DFT results

Compound, Symmetry, Functional, Bulk modulus by the RPA [GPa]
Pt3HgCd2, Cmcm, the RPA on the bulk modulus (on r2SCAN's orbitals), 181